Computed values

| formula | space group | case | method | remark | result |
|---|---|---|---|---|---|
| ZnGa2SeS3 | P1 | electrons | r²SCAN + spin-orbit coupling | - | maximum S²σ/τ at room temperature for abs(S) ≥ 100 μV/K 1.9 ×10¹⁰ W/(m K² s); maximum S²σ/τ at 600 K for abs(S) ≥ 100 μV/K 5.3 ×10¹⁰ W/(m K² s); maximum S²σ/τ at 900 K for abs(S) ≥ 100 μV/K 21 ×10¹⁰ W/(m K² s) |
| tetragonal YPO$_4$ | - | positive charge carriers (holes) | HSE06 + spin-orbit coupling | - | maximum PF/τ at room temperature 14 ×10¹⁰ W/(m K² s); maximum PF/τ at 600 K 44 ×10¹⁰ W/(m K² s); maximum PF/τ at 900 K 62 ×10¹⁰ W/(m K² s) |
| orthorhombic Al$_5$Sb$_3$Te$_3$ | Pmm2, orthorhombic | electron transport | HSE06 + spin-orbit coupling | - | maximum S²σ/τ at room temperature for abs(S) ≥ 100 μV/K 14 ×10¹⁰ W/(m K² s) |
| Cu2GaAlSe2S2 | C2 | electrons | HSE06 + spin-orbit coupling | - | maximum S²σ/τ at 600 K for abs(S) ≥ 100 μV/K 4.7 ×10¹⁰ W/(m K² s); maximum S²σ/τ at 900 K for abs(S) ≥ 100 μV/K 10 ×10¹⁰ W/(m K² s) |
| monoclinic YScO$_2$Te | P2$_1$/m, monoclinic | electron transport | r²SCAN + spin-orbit coupling | - | maximum PF/τ at room temperature 7.4 ×10¹⁰ W/(m K² s); maximum PF/τ at 600 K 21 ×10¹⁰ W/(m K² s); maximum PF/τ at 900 K 36 ×10¹⁰ W/(m K² s) |
| β-CaB$_4$O$_7$ | - | positive charge carriers (holes) | HSE06 + spin-orbit coupling | - | maximum PF/τ at room temperature 13 ×10¹⁰ W/(m K² s); maximum PF/τ at 600 K 21 ×10¹⁰ W/(m K² s); maximum PF/τ at 900 K 24 ×10¹⁰ W/(m K² s) |
| tetragonal ordered Mg$_{0.5}$Cd$_{0.5}$SnP$_2$ | I$\bar{4}$, tetragonal | electron transport | HSE06 + spin-orbit coupling | - | maximum PF/τ at room temperature 2.4 ×10¹⁰ W/(m K² s); maximum PF/τ at 600 K 20 ×10¹⁰ W/(m K² s); maximum PF/τ at 900 K 53 ×10¹⁰ W/(m K² s) |
| triclinic Ba$_5$Ti$_2$N$_6$ | P$\bar{1}$, triclinic | positive charge carriers (holes) | HSE06 + spin-orbit coupling | - | maximum PF/τ at room temperature 11 ×10¹⁰ W/(m K² s) |
| rhombohedral Cs$_3$(B$_{12}$H$_{12}$)Cl | R$\bar{3}$m, rhombohedral | electron transport | r²SCAN + spin-orbit coupling | - | maximum S²σ/τ at room temperature for abs(S) ≥ 100 μV/K 3.2 ×10¹⁰ W/(m K² s); maximum S²σ/τ at 600 K for abs(S) ≥ 100 μV/K 15 ×10¹⁰ W/(m K² s) |
| trigonal SrAg$_2$Se$_2$ | P$\bar{3}$m1, trigonal | positive charge carriers (holes) | r²SCAN + spin-orbit coupling | The undoped crystal's own electrons and holes change the coefficient by 10 μV/K or more up to 10¹⁸ per cm³ at 900 K, and the second set's often at heavier doping and lower temperature too. Those values hang on the gap, and on giving electrons and holes the same relaxation time. r2SCAN usually makes a gap too narrow. HSE06 gives these bands a gap of 1.39 eV | maximum S²σ/τ at room temperature for abs(S) ≥ 100 μV/K 8.3 ×10¹⁰ W/(m K² s) |
| triclinic MgSnF$_4$ | P$\bar{1}$, triclinic | electron transport | HSE06 + spin-orbit coupling | - | maximum PF/τ at room temperature 24 ×10¹⁰ W/(m K² s); maximum PF/τ at 600 K 47 ×10¹⁰ W/(m K² s); maximum PF/τ at 900 K 59 ×10¹⁰ W/(m K² s) |
| orthorhombic ordered BaTe$_{0.25}$Se$_{0.75}$ | Pmmm, orthorhombic | electron transport | r²SCAN + spin-orbit coupling | - | maximum PF/τ at room temperature 10 ×10¹⁰ W/(m K² s); maximum PF/τ at 600 K 29 ×10¹⁰ W/(m K² s); maximum PF/τ at 900 K 52 ×10¹⁰ W/(m K² s) |
| SrCaO2 | I41/amd | holes | r²SCAN + spin-orbit coupling | - | maximum PF/τ at room temperature 44 ×10¹⁰ W/(m K² s); maximum PF/τ at 600 K 99 ×10¹⁰ W/(m K² s); maximum PF/τ at 900 K 130 ×10¹⁰ W/(m K² s) |
| cubic Cs$_2$KSmCl$_6$ | Fm$\bar{3}$m, cubic | positive charge carriers (holes) | HSE06 hybrid DFT | - | maximum PF/τ at room temperature 23 ×10¹⁰ W/(m K² s); maximum PF/τ at 600 K 28 ×10¹⁰ W/(m K² s); maximum PF/τ at 900 K 29 ×10¹⁰ W/(m K² s) |
| delafossite-type CuTaN$_2$ | - | positive charge carriers (holes) | r²SCAN + spin-orbit coupling | The undoped crystal's own electrons and holes change the coefficient by 10 μV/K or more up to 10¹⁸ per cm³ at 600 K and up to 10¹⁹ at 900 K, and the second set's often at heavier doping and lower temperature too. Those values hang on the gap, and on giving electrons and holes the same relaxation time. r2SCAN usually makes a gap too narrow. HSE06 gives these bands a gap of 1.45 eV | maximum S²σ/τ at room temperature for abs(S) ≥ 100 μV/K 24 ×10¹⁰ W/(m K² s) |
| tetragonal Ag$_2$HgSiTe$_4$ | I$\bar{4}$2m, tetragonal | electron transport | r²SCAN + spin-orbit coupling | The undoped crystal's own electrons and holes change the coefficient by 10 μV/K or more up to 10¹⁹ per cm³ at 600 K and up to 10¹⁹ at 900 K, and the second set's often at heavier doping and lower temperature too. Those values hang on the gap, and on giving electrons and holes the same relaxation time. r2SCAN usually makes a gap too narrow. HSE06 gives these bands a gap of 0.48 eV | maximum PF/τ at room temperature 4.0 ×10¹⁰ W/(m K² s); maximum PF/τ at 600 K 13 ×10¹⁰ W/(m K² s); maximum PF/τ at 900 K 25 ×10¹⁰ W/(m K² s) |
| TiSb2 | I4/mcm | holes | r²SCAN + spin-orbit coupling | The undoped crystal's own electrons and holes change the coefficient by 10 μV/K or more up to 10²¹ per cm³ at 300 K, up to 10²¹ at 600 K and up to 10²¹ at 900 K, and the second set's often at heavier doping and lower temperature too. Those values, of which some even have their sign reversed, hang on the overlap, and on giving electrons and holes the same relaxation time. HSE06 gives these bands no gap | maximum PF/τ at room temperature 4.9 ×10¹⁰ W/(m K² s); maximum PF/τ at 600 K 13 ×10¹⁰ W/(m K² s); maximum PF/τ at 900 K 18 ×10¹⁰ W/(m K² s) |
| BiTeO4 | Cc | electrons | HSE06 + spin-orbit coupling | - | maximum PF/τ at room temperature 12 ×10¹⁰ W/(m K² s); maximum PF/τ at 600 K 24 ×10¹⁰ W/(m K² s); maximum PF/τ at 900 K 30 ×10¹⁰ W/(m K² s) |
| orthorhombic ordered Cd$_{0.5}$Zn$_{0.5}$O | Pna2$_1$, orthorhombic | positive charge carriers (holes) | HSE06 + spin-orbit coupling | - | maximum S²σ/τ at room temperature for abs(S) ≥ 100 μV/K 12 ×10¹⁰ W/(m K² s) |
| orthorhombic BaYCuTe$_2$S | Cmcm, orthorhombic | positive charge carriers (holes) | r²SCAN + spin-orbit coupling | The undoped crystal's own electrons and holes change the coefficient by 10 μV/K or more up to 10¹⁹ per cm³ at 900 K, and the second set's often at heavier doping and lower temperature too. Those values hang on the gap, and on giving electrons and holes the same relaxation time. r2SCAN usually makes a gap too narrow. HSE06 gives these bands a gap of 1.06 eV | maximum S²σ/τ at room temperature for abs(S) ≥ 100 μV/K 4.4 ×10¹⁰ W/(m K² s) |
| monoclinic MgB$_2$O$_4$ | C2/c, monoclinic | positive charge carriers (holes) | r²SCAN + spin-orbit coupling | - | maximum PF/τ at room temperature 26 ×10¹⁰ W/(m K² s); maximum PF/τ at 600 K 34 ×10¹⁰ W/(m K² s); maximum PF/τ at 900 K 37 ×10¹⁰ W/(m K² s) |
| alpha-WC | - | positive charge carriers (holes) | HSE06 + spin-orbit coupling | - | maximum PF/τ at room temperature 1.2 ×10¹⁰ W/(m K² s); maximum PF/τ at 600 K 5.8 ×10¹⁰ W/(m K² s); maximum PF/τ at 900 K 13 ×10¹⁰ W/(m K² s) |
| monoclinic CaSn(AsO$_4$)$_2$ | C2/m, monoclinic | electron transport | HSE06 + spin-orbit coupling | - | maximum PF/τ at room temperature 2.8 ×10¹⁰ W/(m K² s); maximum PF/τ at 600 K 7.8 ×10¹⁰ W/(m K² s); maximum PF/τ at 900 K 14 ×10¹⁰ W/(m K² s) |
| HfS2 | R-3m | holes | HSE06 + spin-orbit coupling | - | maximum PF/τ at room temperature 14 ×10¹⁰ W/(m K² s); maximum PF/τ at 600 K 32 ×10¹⁰ W/(m K² s); maximum PF/τ at 900 K 52 ×10¹⁰ W/(m K² s) |